First-principles data

Task: estimate the r2SCAN+U+rVV10 result for C2H6MnO6 in P21/c, No. 14.
Answer: E_form -1.18 eV/atom

Task: estimate the r2SCAN result for Ba3 O9 Ru2 in R-3c, No. 167.
Answer: pressure coefficient of the highest-frequency mode 3.7 cm-1/GPa, γ_i of the highest-frequency mode 0.38, minimum phonon Gruneisen parameter with a low-frequency cutoff of 50 cm-1 0.15 and elastic bulk modulus 80 GPa

Q: What does r2SCAN with HSE06 band edges give for the Mg_Li defect in wurtz-kesterite Li2ZnSnSe4 (under growth conditions most conducive to the defect, on the 2a site at (0.25, 0.34, 0.76))?
A: The formation energy (charge +1, Fermi level at VBM) is -1.09 eV and the formation energy (charge -1, Fermi level at VBM) is 3.11 eV.

Task: estimate the r2SCAN result for the (110) surface of Ti5Ru in C2/m.
Answer: work function φ 3.43 eV